Calculated properties

Sn4PtIr3Ca2 in P-4m2, 193Ir Mössbauer spectrum; r2SCAN; mean isomer shift against Ir metal: -0.05 mm/s
Ir6WV in P-6m2, 193Ir Mössbauer spectrum; r2SCAN; mean isomer shift against Ir metal: 0.54 mm/s